DFT results

| Crystal | Symmetry | Case | Functional | Remark | Result |
|---|---|---|---|---|---|
| Ge2ON2 | Cmc21 | holes | HSE06 with spin–orbit coupling | - | Seebeck coefficient at 600 K (doping 1e+18 per cm³) 751 μV/K; Seebeck coefficient at 600 K (doping 1e+19 per cm³) 553 μV/K; Seebeck coefficient at 600 K (doping 1e+20 per cm³) 357 μV/K; Seebeck coefficient at 600 K (doping 1e+21 per cm³) 177 μV/K |
| Hf2ON2 | I4/mmm | mobile electrons | HSE06 with spin–orbit coupling | - | Seebeck coefficient at 600 K (doping 1e+18 per cm³) -559 μV/K; Seebeck coefficient at 600 K (doping 1e+19 per cm³) -361 μV/K; Seebeck coefficient at 600 K (doping 1e+20 per cm³) -166 μV/K; Seebeck coefficient at 600 K (doping 1e+21 per cm³) -27 μV/K |
| brucite Mg(OH)2 | P-3m1 | electrons | HSE06 with spin–orbit coupling | - | Seebeck coefficient at 600 K (doping 1e+18 per cm³) -481 μV/K; Seebeck coefficient at 600 K (doping 1e+19 per cm³) -286 μV/K; Seebeck coefficient at 600 K (doping 1e+20 per cm³) -115 μV/K |
| AsPO4 | Pnma | electrons | r²SCAN with spin–orbit coupling | - | Seebeck coefficient at 600 K (doping 1e+18 per cm³) -726 μV/K; Seebeck coefficient at 600 K (doping 1e+19 per cm³) -528 μV/K; Seebeck coefficient at 600 K (doping 1e+20 per cm³) -330 μV/K; Seebeck coefficient at 600 K (doping 1e+21 per cm³) -142 μV/K |
| Ge3Si13 | P1 | holes | r²SCAN with spin–orbit coupling | The undoped crystal's own electrons and holes change the coefficient by 10 μV/K or more up to 10¹⁹ per cm³ at 900 K, and the second set's often at heavier doping and lower temperature too. Those values hang on the gap, and on giving electrons and holes the same relaxation time. r2SCAN usually makes a gap too narrow. HSE06 gives these bands a gap of 1.07 eV | Seebeck coefficient at 600 K (doping 1e+18 per cm³) 586 μV/K; Seebeck coefficient at 600 K (doping 1e+19 per cm³) 396 μV/K; Seebeck coefficient at 600 K (doping 1e+20 per cm³) 208 μV/K; Seebeck coefficient at 600 K (doping 1e+21 per cm³) 57 μV/K |
| GeOSe | P21/c | electrons | HSE06 with spin–orbit coupling | - | Seebeck coefficient at 600 K (doping 1e+18 per cm³) -505 μV/K; Seebeck coefficient at 600 K (doping 1e+19 per cm³) -311 μV/K; Seebeck coefficient at 600 K (doping 1e+20 per cm³) -143 μV/K; Seebeck coefficient at 600 K (doping 1e+21 per cm³) -42 μV/K |
| HZO | Cmmm | mobile electrons | HSE06 with spin–orbit coupling | - | Seebeck coefficient at 600 K (doping 1e+18 per cm³) -698 μV/K; Seebeck coefficient at 600 K (doping 1e+19 per cm³) -500 μV/K; Seebeck coefficient at 600 K (doping 1e+20 per cm³) -306 μV/K; Seebeck coefficient at 600 K (doping 1e+21 per cm³) -136 μV/K |
| BaPtTeO6 | P312 | electrons | r²SCAN with spin–orbit coupling | - | Seebeck coefficient at 600 K (doping 1e+18 per cm³) -715 μV/K; Seebeck coefficient at 600 K (doping 1e+19 per cm³) -517 μV/K; Seebeck coefficient at 600 K (doping 1e+20 per cm³) -325 μV/K; Seebeck coefficient at 600 K (doping 1e+21 per cm³) -158 μV/K |
| olivine-type Mg2SnS4 | - | mobile electrons | r²SCAN with spin–orbit coupling | - | Seebeck coefficient at 600 K (doping 1e+18 per cm³) -659 μV/K; Seebeck coefficient at 600 K (doping 1e+19 per cm³) -461 μV/K; Seebeck coefficient at 600 K (doping 1e+20 per cm³) -266 μV/K; Seebeck coefficient at 600 K (doping 1e+21 per cm³) -84 μV/K |
| MgAl2Te2Se2 | C2 | free holes | r²SCAN with spin–orbit coupling | - | Seebeck coefficient at 600 K (doping 1e+18 per cm³) 696 μV/K; Seebeck coefficient at 600 K (doping 1e+19 per cm³) 498 μV/K; Seebeck coefficient at 600 K (doping 1e+20 per cm³) 304 μV/K; Seebeck coefficient at 600 K (doping 1e+21 per cm³) 120 μV/K |
| K5AuAs2 | P6_3/mmc | free holes | r²SCAN with spin–orbit coupling | The undoped crystal's own electrons and holes change the coefficient by 10 μV/K or more up to 10¹⁸ per cm³ at 600 K and up to 10¹⁹ at 900 K, and the second set's often at heavier doping and lower temperature too. Those values, of which some even have their sign reversed, hang on the gap, and on giving electrons and holes the same relaxation time. r2SCAN usually makes a gap too narrow. HSE06 gives these bands a gap of 1.00 eV | Seebeck coefficient at 600 K (doping 1e+18 per cm³) 554 μV/K; Seebeck coefficient at 600 K (doping 1e+19 per cm³) 581 μV/K; Seebeck coefficient at 600 K (doping 1e+20 per cm³) 385 μV/K; Seebeck coefficient at 600 K (doping 1e+21 per cm³) 182 μV/K |
| Ba3SrSn2 | Ibam | free holes | r²SCAN with spin–orbit coupling | The undoped crystal's own electrons and holes change the coefficient by 10 μV/K or more up to 10¹⁸ per cm³ at 300 K, up to 10¹⁹ at 600 K and up to 10²⁰ at 900 K, and the second set's often at heavier doping and lower temperature too. Those values hang on the gap, and on giving electrons and holes the same relaxation time. r2SCAN usually makes a gap too narrow | Seebeck coefficient at 600 K (doping 1e+19 per cm³) 167 μV/K; Seebeck coefficient at 600 K (doping 1e+20 per cm³) 149 μV/K; Seebeck coefficient at 600 K (doping 1e+21 per cm³) 49 μV/K |
| Bi3ScO7 | C222_1 | mobile electrons | HSE06 with spin–orbit coupling | - | Seebeck coefficient at 600 K (doping 1e+18 per cm³) -93 μV/K; Seebeck coefficient at 600 K (doping 1e+19 per cm³) -118 μV/K; Seebeck coefficient at 600 K (doping 1e+20 per cm³) -203 μV/K; Seebeck coefficient at 600 K (doping 1e+21 per cm³) -80 μV/K |
| SrZrV2O8 | C2/m | free holes | r²SCAN with spin–orbit coupling | - | Seebeck coefficient at 600 K (doping 1e+18 per cm³) 732 μV/K; Seebeck coefficient at 600 K (doping 1e+19 per cm³) 534 μV/K; Seebeck coefficient at 600 K (doping 1e+20 per cm³) 338 μV/K; Seebeck coefficient at 600 K (doping 1e+21 per cm³) 159 μV/K |
| hexagonal perovskite Ba5Ta4O15 | - | mobile electrons | r²SCAN with spin–orbit coupling | - | Seebeck coefficient at 600 K (doping 1e+18 per cm³) -642 μV/K; Seebeck coefficient at 600 K (doping 1e+19 per cm³) -444 μV/K; Seebeck coefficient at 600 K (doping 1e+20 per cm³) -254 μV/K; Seebeck coefficient at 600 K (doping 1e+21 per cm³) -114 μV/K |
| bismuth tungstate | Cmc2_1 | mobile electrons | r²SCAN with spin–orbit coupling | - | Seebeck coefficient at 600 K (doping 1e+18 per cm³) -602 μV/K; Seebeck coefficient at 600 K (doping 1e+19 per cm³) -404 μV/K; Seebeck coefficient at 600 K (doping 1e+20 per cm³) -208 μV/K |
| Zr3Ni2Pd2Sb4 | Pm | mobile electrons | r²SCAN with spin–orbit coupling | The undoped crystal's own electrons and holes change the coefficient by 10 μV/K or more up to 10²¹ per cm³ at 300 K, up to 10²¹ at 600 K and up to 10²¹ at 900 K, and the second set's often at heavier doping and lower temperature too. Those values hang on the overlap, and on giving electrons and holes the same relaxation time. HSE06 gives these bands no gap | Seebeck coefficient at 600 K (doping 1e+18 per cm³) -30 μV/K; Seebeck coefficient at 600 K (doping 1e+19 per cm³) -30 μV/K; Seebeck coefficient at 600 K (doping 1e+20 per cm³) -32 μV/K; Seebeck coefficient at 600 K (doping 1e+21 per cm³) -37 μV/K |
| beta-SbO2 | C2/c | holes | r²SCAN with spin–orbit coupling | - | Seebeck coefficient at 600 K (doping 1e+18 per cm³) 731 μV/K; Seebeck coefficient at 600 K (doping 1e+19 per cm³) 533 μV/K; Seebeck coefficient at 600 K (doping 1e+20 per cm³) 336 μV/K; Seebeck coefficient at 600 K (doping 1e+21 per cm³) 155 μV/K |
| Ag2CdSnS4 | Pm | free holes | r²SCAN with spin–orbit coupling | The undoped crystal's own electrons and holes change the coefficient by 10 μV/K or more up to 10²⁰ per cm³ at 300 K, up to 10²⁰ at 600 K and up to 10²⁰ at 900 K, and the second set's often at heavier doping and lower temperature too. Those values, of which some even have their sign reversed, hang on the gap, and on giving electrons and holes the same relaxation time. r2SCAN can close a real gap. HSE06 gives these bands a gap of 0.41 eV | Seebeck coefficient at 600 K (doping 1e+18 per cm³) -36 μV/K; Seebeck coefficient at 600 K (doping 1e+19 per cm³) -15 μV/K; Seebeck coefficient at 600 K (doping 1e+20 per cm³) 126 μV/K; Seebeck coefficient at 600 K (doping 1e+21 per cm³) 95 μV/K |
| Tm2CdGe2 | P4/mbm | free holes | r²SCAN with spin–orbit coupling | The undoped crystal's own electrons and holes change the coefficient by 10 μV/K or more up to 10²¹ per cm³ at 300 K, up to 10²¹ at 600 K and up to 10²¹ at 900 K, and the second set's often at heavier doping and lower temperature too. Those values, of which some even have their sign reversed, hang on the overlap, and on giving electrons and holes the same relaxation time. r2SCAN can close a real gap. In the DFT code and without spin-orbit coupling, HSE06 gives these bands no gap | Seebeck coefficient at 600 K (doping 1e+18 per cm³) 3 μV/K; Seebeck coefficient at 600 K (doping 1e+19 per cm³) 3 μV/K; Seebeck coefficient at 600 K (doping 1e+20 per cm³) 2 μV/K; Seebeck coefficient at 600 K (doping 1e+21 per cm³) 4 μV/K |
| CuAlSeS | I2_12_12_1 | free holes | r²SCAN with spin–orbit coupling | - | Seebeck coefficient at 600 K (doping 1e+18 per cm³) 737 μV/K; Seebeck coefficient at 600 K (doping 1e+19 per cm³) 539 μV/K; Seebeck coefficient at 600 K (doping 1e+20 per cm³) 348 μV/K; Seebeck coefficient at 600 K (doping 1e+21 per cm³) 183 μV/K |
| Mg3WO6 | P2_1/c | free holes | HSE06 with spin–orbit coupling | - | Seebeck coefficient at 600 K (doping 1e+18 per cm³) 794 μV/K; Seebeck coefficient at 600 K (doping 1e+19 per cm³) 595 μV/K; Seebeck coefficient at 600 K (doping 1e+20 per cm³) 398 μV/K; Seebeck coefficient at 600 K (doping 1e+21 per cm³) 207 μV/K |
| 3R β-CuSCN | R3m | electrons | r²SCAN with spin–orbit coupling | - | Seebeck coefficient at 600 K (doping 1e+18 per cm³) -793 μV/K; Seebeck coefficient at 600 K (doping 1e+19 per cm³) -594 μV/K; Seebeck coefficient at 600 K (doping 1e+20 per cm³) -396 μV/K; Seebeck coefficient at 600 K (doping 1e+21 per cm³) -202 μV/K |
| ZnScGaO4 | R3m | electrons | HSE06 with spin–orbit coupling | - | Seebeck coefficient at 600 K (doping 1e+18 per cm³) -456 μV/K; Seebeck coefficient at 600 K (doping 1e+19 per cm³) -262 μV/K; Seebeck coefficient at 600 K (doping 1e+20 per cm³) -100 μV/K |